We ran HSE06+BSE on AsCsK₂O₄ (I-42m) (-0.5% uniaxial strain along [110]) and found that its binding energy of the lowest Q = 0 exciton is 1.199 eV and its refractive index at 589 nm including excitonic effects is 1.725.
We ran HSE06+BSE on dolomite-type C₂MgO₆Sr (-1% biaxial strain in the (0001) plane) and found that its binding energy of the lowest Q = 0 exciton is 3.170 eV, its lowest bright exciton energy is 6.429 eV and its refractive index at 589 nm including excitonic effects is 1.704.
We ran evGW0+BSE on MnO₆SSr (P312) and found that its binding energy of the lowest Q = 0 exciton is 1.771 eV and its refractive index at 589 nm including excitonic effects is 2.065.
When Kr (krypton) (Fm-3m) is calculated with HSE06+BSE, the binding energy of the lowest Q = 0 exciton is 2.007 eV, the lowest bright exciton energy is 6.643 eV, the strong optical absorption onset E_onset at 10 μm⁻¹ is 6.412 eV, the R at 589 nm is 3.739 % and the n at 589 nm is 1.479. Measurements on Kr (solid, Fm-3m) find an exciton binding energy of 1.5 eV (Frenkel exciton, gap minus lowest exciton energy) and a refractive index of 1.367 (at 589 nm, 67 K).
We ran HSE06+BSE on MgO₄Y₂ (Cmce) and found that its binding energy of the lowest Q = 0 exciton is 0.566 eV and its refractive index at 589 nm including excitonic effects is 2.006.
We ran HSE06+BSE on SrCaS2O8 (R-3) (+1.6% uniaxial strain along [0001]) and found that its binding energy of the lowest Q = 0 exciton is 1.141 eV and its refractive index at 589 nm including excitonic effects is 1.707.
When Si3GeO8 (P-4) is calculated with HSE06+BSE, the binding energy of the lowest Q = 0 exciton is 1.783 eV, the lowest bright exciton energy is 5.978 eV, the strong optical absorption onset E_onset at 10 μm⁻¹ is 5.857 eV, the R at 589 nm is 5.013 % and the n at 589 nm is 1.577.
When CaHgBr2 (R-3m) is calculated with G0W0+BSE, the binding energy of the lowest Q = 0 exciton is 0.922 eV and the refractive index at 589 nm including excitonic effects is 1.878.
When AsFO (P2₁) (+0.5% biaxial strain in the (010) plane) is calculated with HSE06+BSE, the binding energy of the lowest Q = 0 exciton is 1.243 eV, the lowest bright exciton energy is 4.396 eV and the refractive index at 589 nm including excitonic effects is 1.950.
We ran G0W0+BSE on B-Ta2O5 (C2/c) (-1% biaxial strain in the (100) plane) and found that its binding energy of the lowest Q = 0 exciton is 0.494 eV, its lowest bright exciton energy is 4.729 eV and its refractive index at 589 nm including excitonic effects is 2.365. Measurements on unstrained Ta2O5 (phase not stated) find a refractive index of 2.27 (at 488 nm).
When I₄LiY (P2/m) is calculated with evGW+BSE, the binding energy of the lowest Q = 0 exciton is 0.761 eV and the refractive index at 589 nm including excitonic effects is 2.004.
We ran HSE06+BSE on CS2 (P42/mnm) (at 4.5 GPa) and found that its binding energy of the lowest Q = 0 exciton is 0.995 eV and its lowest bright exciton energy is 2.274 eV.